| Compound | Space group | Method | Result |
|---|---|---|---|
| Mo6SnS8 | R-3 | DFT (r2SCAN) | unit cell volume (hexagonal axes) 850.1 Å³; number of atoms in the cell 45; volume per atom 18.89 Å³ |
| Ga2La | P6/mmm | DFT-PBEsol | cell volume V (Z = 1) 69.27 Å³; volume per atom 23.09 Å³ |
| wurtzite ZnTe | P63mc | AM05 | unit-cell volume 112.9 Å³; number of atoms in the cell 4 |
| PdCoFe2 | Cmmm | MACE-MPA-0 (machine-learned potential) | conventional cell volume (8 atoms) 103.3 Å³ |
| Ga6NiSr | P4/mmm | DFT (r2SCAN) | cell volume 146.1 Å³; number of atoms in the cell 8 |
| LaRbS2 | R-3m | DFT (LDA) | volume of the unit cell (hexagonal axes) 345.0 Å³; number of atoms in the cell 12; volume per atom 28.75 Å³ |
| Cd4SSe2Te | Pm | PET-MAD-S 1.6 (machine-learned potential) | unit cell volume 235.3 Å³; number of formula units Z 1 |
| YLuSc2InN5 | C2 | hybrid DFT (HSE06) | unit cell volume (40 atoms) 506.8 Å³ |
| Ba4Ru2SO7 | C2/m | PET-MAD-S 1.6 (machine-learned potential) | volume of the conventional unit cell (Z = 2) 459.9 Å³ |
| TaZrS4 | P2/m | rev-vdW-DF2 | unit cell volume (Z = 1) 123.5 Å³ |
| chalcopyrite silver aluminum disulfide | - | PET-OMAD-S (machine-learned potential) | unit-cell volume (Z = 4) 331.1 Å³ |
| palladium (Pd) | - | DFT-PBE | unit cell volume (4 atoms) 61.41 Å³; volume per atom 15.35 Å³ |